In3O2F5 (space group Pnma) was studied in r²SCAN, where its elastic constant C11 equals 246 GPa, its elastic constant C12 equals 78.9 GPa, its elastic constant C13 equals 102 GPa, its elastic constant C22 equals 172 GPa, its elastic constant C23 equals 76.9 GPa and its elastic constant C33 equals 196 GPa.
CaHf(AsO4)2 (space group C2/m) was studied in r²SCAN, where its elastic constant C44 equals 58.7 GPa, its elastic constant C55 equals 49.8 GPa, its elastic constant C66 equals 33.1 GPa, its elastic constant C15 equals 23.9 GPa, its elastic constant C25 equals 18.9 GPa and its elastic constant C35 equals 8.6 GPa.
NiCoTe4 (space group C2/m) was studied in r²SCAN+rVV10, where its elastic constant C11 equals 63.6 GPa, its elastic constant C12 equals 28.8 GPa, its elastic constant C13 equals 42.6 GPa, its elastic constant C22 equals 131 GPa, its elastic constant C23 equals 59.6 GPa and its elastic constant C33 equals 82.9 GPa.
HfZnAl (space group Imma) was studied in r²SCAN, where its elastic constant C11 equals 254 GPa, its elastic constant C12 equals 70.7 GPa, its elastic constant C13 equals 68.2 GPa, its elastic constant C22 equals 246 GPa, its elastic constant C23 equals 48.7 GPa and its elastic constant C33 equals 259 GPa.
YSn (space group Cmcm) was studied in r²SCAN, where its elastic constant C11 equals 109 GPa, its elastic constant C12 equals 44.7 GPa, its elastic constant C13 equals 54.6 GPa, its elastic constant C22 equals 104 GPa, its elastic constant C23 equals 46.4 GPa and its elastic constant C33 equals 111 GPa.
Within r²SCAN, Y2AsP (space group R-3m) is found to have an elastic constant C11 of 162 GPa, an elastic constant C12 of 41.3 GPa, an elastic constant C13 of 53.6 GPa, an elastic constant C33 of 150 GPa, an elastic constant C44 of 72.6 GPa and an elastic constant C14 of 17.0 GPa.
Ba2Cu2GaF12 (space group P-1) was studied in r²SCAN, where its elastic constant C24 equals 1.0 GPa, its elastic constant C25 equals 0.6 GPa, its elastic constant C26 equals -3.1 GPa, its elastic constant C34 equals -3.1 GPa, its elastic constant C35 equals -3.0 GPa and its elastic constant C36 equals -3.5 GPa.
Within r²SCAN+U, ScCrV2O6 (space group P1) is found to have an elastic constant C44 of 108 GPa, an elastic constant C55 of 90.4 GPa, an elastic constant C66 of 91.6 GPa, an elastic constant C14 of 3.0 GPa, an elastic constant C15 of 7.9 GPa and an elastic constant C16 of -13.0 GPa.
Within r²SCAN+rVV10, C16H12N2O4PbS (space group P-1) is found to have an elastic constant C44 of 9.8 GPa, an elastic constant C55 of 8.5 GPa, an elastic constant C66 of 9.6 GPa, an elastic constant C14 of -0.7 GPa, an elastic constant C15 of 0.6 GPa and an elastic constant C16 of 2.3 GPa.
La5Sc (space group Cmmm) was studied in r²SCAN, where its elastic constant C11 equals 38.1 GPa, its elastic constant C12 equals 15.4 GPa, its elastic constant C13 equals 16.1 GPa, its elastic constant C22 equals 43.0 GPa, its elastic constant C23 equals 15.8 GPa and its elastic constant C33 equals 37.1 GPa.
C10H20MnO12 (space group P-1) was studied in r²SCAN+U+rVV10, where its elastic constant C45 equals -10.1 GPa, its elastic constant C46 equals 5.0 GPa and its elastic constant C56 equals -12.9 GPa.
Within r²SCAN, Sc2InS4 (space group Fd-3m) is found to have an elastic constant C11 of 83.1 GPa, an elastic constant C12 of 45.8 GPa and an elastic constant C44 of 22.1 GPa.
Within r²SCAN, europium(II) thiocyanate (Eu(SCN)2) (space group C2/c) is found to have an elastic constant C44 of 20.9 GPa, an elastic constant C55 of 14.8 GPa, an elastic constant C66 of 27.2 GPa, an elastic constant C15 of -8.1 GPa, an elastic constant C25 of -7.3 GPa and an elastic constant C35 of -6.5 GPa.
Within r²SCAN+U, Sr2Mn2O5 (space group Pbam) is found to have an elastic constant C11 of 194 GPa, an elastic constant C12 of 68.2 GPa, an elastic constant C13 of 72.2 GPa, an elastic constant C22 of 190 GPa, an elastic constant C23 of 83.4 GPa and an elastic constant C33 of 281 GPa.
Within r²SCAN+U, SrHfVO5 (space group C2/c) (remark: elastically unstable) is found to have an elastic constant C46 of 34.9 GPa.
Y3GaS6 (space group Cmc21) was studied in r²SCAN, where its elastic constant C44 equals 25.4 GPa, its elastic constant C55 equals 27.0 GPa and its elastic constant C66 equals 24.8 GPa.
Within r²SCAN, CaAgAs (space group Pnma) is found to have an elastic constant C44 of 43.1 GPa, an elastic constant C55 of 34.3 GPa and an elastic constant C66 of 38.0 GPa.
BaPt3P2 (space group C2/m) was studied in r²SCAN, where its elastic constant C44 equals 63.1 GPa, its elastic constant C55 equals 58.4 GPa, its elastic constant C66 equals 17.5 GPa, its elastic constant C15 equals 37.2 GPa, its elastic constant C25 equals -20.9 GPa and its elastic constant C35 equals -32.2 GPa.
Within r²SCAN, CaAg2F4 (space group Cmmm) is found to have an elastic constant C11 of 38.5 GPa, an elastic constant C12 of 27.9 GPa, an elastic constant C13 of 47.0 GPa, an elastic constant C22 of 62.9 GPa, an elastic constant C23 of 37.7 GPa and an elastic constant C33 of 95.5 GPa.
Sc5O2 (space group C2/c) was studied in r²SCAN, where its elastic constant C46 equals 2.5 GPa.
Within r²SCAN, LaY7Sc2 (space group Immm) is found to have an elastic constant C44 of 17.3 GPa, an elastic constant C55 of 28.3 GPa and an elastic constant C66 of 27.0 GPa.
Within r²SCAN, MoNiP (space group Pnma) is found to have an elastic constant C11 of 376 GPa, an elastic constant C12 of 227 GPa, an elastic constant C13 of 195 GPa, an elastic constant C22 of 285 GPa, an elastic constant C23 of 229 GPa and an elastic constant C33 of 316 GPa.
Within r²SCAN, MgPd7As2Te2 (space group I4/mmm) is found to have an elastic constant C11 of 153 GPa, an elastic constant C12 of 96.3 GPa, an elastic constant C13 of 74.3 GPa, an elastic constant C33 of 170 GPa, an elastic constant C44 of 27.7 GPa and an elastic constant C66 of 71.2 GPa.
Within r²SCAN+rVV10, PdSe2O5 (space group C2/c) is found to have an elastic constant C44 of 23.6 GPa, an elastic constant C55 of 15.3 GPa, an elastic constant C66 of 22.5 GPa, an elastic constant C15 of 5.5 GPa, an elastic constant C25 of -12.9 GPa and an elastic constant C35 of -2.4 GPa.
Ca6Zn5Si (space group Cmmm) was studied in r²SCAN, where its elastic constant C11 equals 81.4 GPa, its elastic constant C12 equals 8.4 GPa, its elastic constant C13 equals 28.7 GPa, its elastic constant C22 equals 80.5 GPa, its elastic constant C23 equals 26.7 GPa and its elastic constant C33 equals 63.4 GPa.
Within r²SCAN+rVV10, PtO2(O2) (space group C2/m) is found to have an elastic constant C46 of -3.5 GPa.
SrSc4Si5O17 (space group P21/m) was studied in r²SCAN, where its elastic constant C46 equals 19.5 GPa.
MgIrSi (space group Pnma) was studied in r²SCAN, where its elastic constant C44 equals 56.1 GPa, its elastic constant C55 equals 79.3 GPa and its elastic constant C66 equals 57.7 GPa.
Sc4P3Te (space group P63/mmc) was studied in r²SCAN, where its elastic constant C11 equals 174 GPa, its elastic constant C12 equals 50.6 GPa, its elastic constant C13 equals 57.9 GPa, its elastic constant C33 equals 159 GPa and its elastic constant C44 equals 75.2 GPa.
Within r²SCAN, Mg6SeS5 (space group C2/m) is found to have an elastic constant C46 of -3.2 GPa.
RuMo2S4 (space group P-1) was studied in r²SCAN, where its elastic constant C24 equals 3.3 GPa, its elastic constant C25 equals 2.4 GPa, its elastic constant C26 equals -10.2 GPa, its elastic constant C34 equals -14.9 GPa, its elastic constant C35 equals 6.4 GPa and its elastic constant C36 equals 1.4 GPa.
Within r²SCAN, Au5Sn4Sb (space group R-3m) is found to have an elastic constant C11 of 110 GPa, an elastic constant C12 of 64.1 GPa, an elastic constant C13 of 80.3 GPa, an elastic constant C33 of 85.6 GPa, an elastic constant C44 of 35.9 GPa and an elastic constant C14 of 26.3 GPa.